## Cs₄Ge(P₂Se₆)₂ (space group Pca2₁, orthorhombic)
RPBE results
remark: it relaxed far from the starting structure
formation enthalpy: -0.57 eV atom⁻¹

## ordered Mg₀.₂₅Cd₀.₇₅Te (space group P4̄3m, cubic), hole-type charge carriers
HSE06 + spin-orbit coupling results
thermopower S with 1e+18 carriers/cm³ at 300 K: 486 uV/K
thermopower S with 1e+19 carriers/cm³ at 300 K: 290 uV/K
thermopower S with 1e+20 carriers/cm³ at 300 K: 119 uV/K
thermopower S with 1e+21 carriers/cm³ at 300 K: 34 uV/K

## Pr₂SiO₄(CN₂) (space group P1̄, triclinic)
HSE06 hybrid DFT results
remark: 4f levels left out
calculated VBM–CBM gap: 5.13 eV

## La₂YCo (space group Pnma, orthorhombic)
r2SCAN meta-GGA results
mean La Bader volume: 31.2 Å³
mean Y Bader volume: 25.1 Å³
mean Co Bader volume: 28.3 Å³